Computed values

r2SCAN+rVV10 predicts that cesium copper scandium selenide (CsCuScSe₃) (space group Cmcm) has a Se p contribution to the DOS at the Fermi level of 69 %.